Simulation summary

| Compound | Symmetry | Theory | Result |
|---|---|---|---|
| Na3Sr2PaO6 | C2/m | r²SCAN | energy above the hull (EAH) 0.0 meV/atom; cohesive energy 5.34 eV per atom; mass density 5.12 g/cm^3; formation energy per atom including spin-orbit coupling -2.829 eV per atom |
| CrFe2Ru | P4/mmm | r²SCAN | Vzz at the Ru nucleus -3.13 ×10²¹ V/m²; EFG asymmetry parameter η at the Ru site 0.00; magnitude of the Ru quadrupole coupling constant 34.9 MHz; highest NQR transition frequency for Ru 10.5 MHz |